* Mg₂ZrRu₄Ge in P4/mmm: MACE-MPA-0 (machine-learned potential) lowest ω_opt(Γ) (< 0 if imaginary) 84.84 1/cm
* Sr₄SiGeO₈ in F222, +1.5% shear strain between [100] and [001]: PET-OMat-S (machine-learned potential) lowest ω_opt(Γ) (< 0 if imaginary) 73.39 1/cm
* Ba₂GeS₄ in Ama2: r2SCAN lowest ω_opt(Γ) (< 0 if imaginary) 37.54 1/cm, direction-averaged optical dielectric constant 4.521, long-wavelength index of refraction (isotropic average) 2.126
* SnGe3C in Imm2: MACE-MPA-0 (machine-learned potential) lowest ω_opt(Γ) (< 0 if imaginary) 39.77 1/cm
* Cs₂Fe₄Se₃S in Amm2: r2SCAN lowest ω_opt(Γ) (< 0 if imaginary) 62.17 1/cm
* Ba2SrIn3Ge3H3 in R3: MACE-MPA-0 (machine-learned potential) lowest ω_opt(Γ) (< 0 if imaginary) 55.88 1/cm
* Y₂SbSe in P4/mmm: r2SCAN lowest ω_opt(Γ) (< 0 if imaginary) 69.27 1/cm
* BiSbSe₂Te in P2₁/m: r2SCAN+D3(BJ) lowest ω_opt(Γ) (< 0 if imaginary) 39.45 1/cm
* Fe₂CuAl₃ in P4/mmm, +1.5% uniaxial strain along [110]: PET-OMat-S (machine-learned potential) lowest ω_opt(Γ) (< 0 if imaginary) 136.1 1/cm
* NbRhPtZn in I-4m2: SevenNet-0 (machine-learned potential) lowest ω_opt(Γ) (< 0 if imaginary) 76.57 1/cm
* CsAgMgTe₂ in I-4m2, +1.5% uniaxial strain along [100]: PBEsol lowest ω_opt(Γ) (< 0 if imaginary) 43.66 1/cm, direction-averaged optical dielectric constant 6.333, long-wavelength index of refraction (isotropic average) 2.517
* Ba₂Zn₂SiGe in P-6m2: PBEsol lowest ω_opt(Γ) (< 0 if imaginary) 65.36 1/cm, phonon-limited in-plane resistivity ρ_ab at room temperature 55.30 uOhm cm, c-axis electron-phonon resistivity at room temperature 172.4 uOhm cm, λ 0.281, 300 K electron mean free path 6.999 nm
* TiNbVW in F-43m: MACE-MPA-0 (machine-learned potential) lowest ω_opt(Γ) (< 0 if imaginary) 151.2 1/cm
* CaOF in C2/m: SevenNet-0 (machine-learned potential) lowest ω_opt(Γ) (< 0 if imaginary) 130.2 1/cm
* Al₇P₂As₃Sb₂ in R3m, +3% biaxial strain in the (10-10) plane, other dimensions held: r2SCAN lowest ω_opt(Γ) (< 0 if imaginary) 38.61 1/cm
* MnGaAl2 in I4/mmm: HSE06 (remark: doubtful) lowest ω_opt(Γ) (< 0 if imaginary) 136.0 1/cm
* HfPd₆Zn in P4/mmm, -0.75% biaxial strain in the (001) plane: SevenNet-0 (machine-learned potential) lowest ω_opt(Γ) (< 0 if imaginary) 76.61 1/cm
* Ca₂Sn₃Al in Cm, on the lattice of Ca2Ga3Al: PBEsol lowest ω_opt(Γ) (< 0 if imaginary) 60.80 1/cm
* Al₆PAs₄Sb in P3m1: r2SCAN lowest ω_opt(Γ) (< 0 if imaginary) 41.99 1/cm, Tr(κ_L)/3 at room temperature 38.76 W/m·K, phonon thermal conductivity perpendicular to the c-axis at room temperature 48.03 W/m·K, κ_l,avg (300 K, no isotope scattering) 39.05 W/m·K
* Zr3Si3N8 in R-3m: HISS+SOC lowest ω_opt(Γ) (< 0 if imaginary) 158.6 1/cm
* AlCu in P6/mmm, +2.4% uniaxial strain along [1-100]: HSE06 lowest ω_opt(Γ) (< 0 if imaginary) 74.23 1/cm
* Hg₄ZnSe₄Te in Imm2: MACE-MPA-0 (machine-learned potential) lowest ω_opt(Γ) (< 0 if imaginary) 15.42 1/cm
* ordered ZnSe₀.₅Te₀.₅ in P3m1, at 1 GPa: PET-MAD-S 1.6+D3(BJ) (machine-learned potential) lowest ω_opt(Γ) (< 0 if imaginary) 29.33 1/cm
* InBNP in P3m1, at 5 GPa: PBEsol lowest ω_opt(Γ) (< 0 if imaginary) 124.0 1/cm
* RbSnH in P2₁/m: PBEsol lowest ω_opt(Γ) (< 0 if imaginary) 60.33 1/cm
* LiInCu₄ in F-43m: PET-OMAD-S (machine-learned potential) lowest ω_opt(Γ) (< 0 if imaginary) 73.61 1/cm
* LuAlCO in P6₃mc: PET-MAD-S 1.6 (machine-learned potential) lowest ω_opt(Γ) (< 0 if imaginary) 77.97 1/cm, Tr(κ_L)/3 at room temperature 20.89 W/m·K, phonon thermal conductivity perpendicular to the c-axis at room temperature 21.99 W/m·K, lattice thermal conductivity κ_L along c at room temperature 18.68 W/m·K, κ_l,avg (300 K, no isotope scattering) 20.91 W/m·K
* SrPd₂As₂ in I4/mmm, on the lattice of SrCo2As2: HSE06 (remark: doubtful: it relaxed to a cell whose proportions differ from the given one's by over 8%) lowest ω_opt(Γ) (< 0 if imaginary) 95.09 1/cm
* MgAl₄As₄Se in R3m, on the lattice of CdAl4As4Se: r2SCAN lowest ω_opt(Γ) (< 0 if imaginary) 44.01 1/cm, direction-averaged optical dielectric constant 7.439, long-wavelength index of refraction (isotropic average) 2.728, Δn (n_e − n_o) -0.060
* CsGaTe₂ in P4₂/m: PBEsol lowest ω_opt(Γ) (< 0 if imaginary) 15.12 1/cm, direction-averaged optical dielectric constant 4.147, long-wavelength index of refraction (isotropic average) 2.036
* TiZrPtSe6 in P312: rVV10 lowest ω_opt(Γ) (< 0 if imaginary) -54.27 1/cm
* Pt2CuGa2 in P-3m1: PBEsol lowest ω_opt(Γ) (< 0 if imaginary) 79.78 1/cm